Calculated properties

| compound | space group | functional | bulk modulus B0 [GPa] |
|---|---|---|---|
| Pd5Pt6Ag | Immm | DFT (r2SCAN) | 213 |
| TaNBrCl | C2/m | r2SCAN+rVV10 | 30 |
| BaCuSb | P63/mmc | DFT-PBEsol | 50 |
| A15 V3Sb | Pm-3n | DFT (r2SCAN) | 188 |
| Rh2GeSi | P21/m | DFT (r2SCAN) | 187 |
| Ca4Mg3Al | P4/mmm | DFT (r2SCAN) | 29 |
| Sc2Co2Al | Immm | PET-OMat-S (machine-learned potential) | 114 |
| MgVB4 | P6/mmm | DFT-PBEsol | 201 |
| V5W4Fe | P4/mmm | DFT (r2SCAN) | 227 |
| Ti4GaGe3Sb3Te | P4/nmm | DFT (r2SCAN) | 102 |
| LiCuMg3Ni3O8 | R-3m | r2SCAN+U | 178 |
| CaPtBi | F-43m | r2SCAN+rVV10 | 76 |